Crystal & Symmetry & Theory & Total magnetic moment [μB/formula unit] \\
\hline
Sr4V4O11 & Pm & r2SCAN+U+rVV10 & 0.00 \\
tetragonal LaAu₂AlGe & P4/nmm & DFT-r2SCAN & 0.00 \\